Computed values

compound & space group & theory & remark & energy relative to the P6̄2m ordering with 0% unlike pairs [meV per atom] \\
\hline
MnGa₂Al₆ & P6̄ & LDA & doubtful: it includes the strain energy of another functional's geometry & 66.03 \\